the Ti₂CCl₂/1L SnS junction was studied in r2SCAN+rVV10, where its unrelaxed W_sep equals 0.248 J m-2, its equilibrium interlayer distance deq equals 3.38 Å, its contact work function equals 4.72 eV and its vacuum level shift on adding the 2D layer equals 0.0399 eV. the Pt (110)/1L ZrSe₃ junction was studied in r2SCAN+rVV10 (remark: the sheet didn't stay whole), where its unrelaxed W_sep equals 2.21 J m-2, its equilibrium interlayer distance deq equals 2.40 Å, its contact work function equals 5.61 eV and its vacuum level shift on adding the 2D layer equals -0.617 eV. the Ca₂N/1L MoSSe (S side down) junction was studied in r2SCAN+rVV10, where its unrelaxed W_sep equals 1.87 J m-2, its equilibrium interlayer distance deq equals 2.51 Å, its contact work function equals 3.57 eV and its vacuum level shift on adding the 2D layer equals 0.635 eV. the In (101)/1L SnS₂ junction was studied in r2SCAN+rVV10, where its unrelaxed W_sep equals 0.580 J m-2, its equilibrium interlayer distance deq equals 2.74 Å, its contact work function equals 3.94 eV and its vacuum level shift on adding the 2D layer equals 1.15 eV. Within r2SCAN+rVV10, the Pt (110)/1L PtTe₂ junction is found to have an unrelaxed W_sep of 2.195 J m-2, an equilibrium interlayer distance deq of 2.109 Å, a contact work function of 5.409 eV and a vacuum level shift on adding the 2D layer of -0.666 eV. Within r2SCAN+rVV10, the PdTe₂/1L PbI₂ junction is found to have an unrelaxed W_sep of 0.195 J m-2, an equilibrium interlayer distance deq of 3.66 Å, a contact work function of 4.80 eV and a vacuum level shift on adding the 2D layer of -0.138 eV. the Ni (100)/1L BiOI junction was studied in r2SCAN+rVV10, where its unrelaxed W_sep equals 0.842 J m-2, its equilibrium interlayer distance deq equals 2.34 Å, its contact work function equals 5.04 eV and its vacuum level shift on adding the 2D layer equals -0.760 eV. Within r2SCAN+rVV10, the W (110)/1L BiOI junction is found to have an unrelaxed W_sep of 0.825 J m-2, an equilibrium interlayer distance deq of 2.65 Å, a contact work function of 5.00 eV and a vacuum level shift on adding the 2D layer of -0.803 eV. Within r2SCAN+rVV10, the Pd (111)/1L GeSe junction is found to have an unrelaxed W_sep of 2.328 J m-2, a contact work function of 5.324 eV and a vacuum level shift on adding the 2D layer of -1.019 eV. Within r2SCAN+rVV10, monolayer SnO on Ti(0001) (remark: the sheet didn't stay whole) is found to have an unrelaxed W_sep of 1.84 J m-2, an equilibrium interlayer distance deq of 2.49 Å, a contact work function of 4.58 eV and a vacuum level shift on adding the 2D layer of -0.740 eV. the Bi (011̄2)/1L PtSe₂ junction was studied in r2SCAN+rVV10, where its unrelaxed W_sep equals 0.409 J m-2, its equilibrium interlayer distance deq equals 3.29 Å, its contact work function equals 4.16 eV and its vacuum level shift on adding the 2D layer equals 0.575 eV. the TaS₂/1L WSe₂ junction was studied in r2SCAN+rVV10, where its unrelaxed W_sep equals 0.374 J m-2, its equilibrium interlayer distance deq equals 3.18 Å, its contact work function equals 6.13 eV and its vacuum level shift on adding the 2D layer equals -0.729 eV. Within r2SCAN+rVV10, the In (101)/1L WS₂ junction is found to have an unrelaxed W_sep of 0.402 J m-2, an equilibrium interlayer distance deq of 3.26 Å, a contact work function of 3.92 eV and a vacuum level shift on adding the 2D layer of 0.238 eV. Within r2SCAN+rVV10, the Fe (100)/1L MoSe₂ junction is found to have an unrelaxed W_sep of 1.124 J m-2, an equilibrium interlayer distance deq of 2.438 Å, a contact work function of 3.839 eV and a vacuum level shift on adding the 2D layer of 0.482 eV. Within r2SCAN+rVV10, monolayer MoSSe (Se side down) on Ru(0001) is found to have an unrelaxed W_sep of 1.39 J m-2, an equilibrium interlayer distance deq of 2.43 Å, a contact work function of 5.16 eV and a vacuum level shift on adding the 2D layer of 0.0983 eV. Within r2SCAN+rVV10, monolayer ZrS2 on Ti2CCl2 is found to have an unrelaxed W_sep of 0.243 J m-2, an equilibrium interlayer distance deq of 3.318 Å, a contact work function of 4.645 eV and a vacuum level shift on adding the 2D layer of 0.668 eV.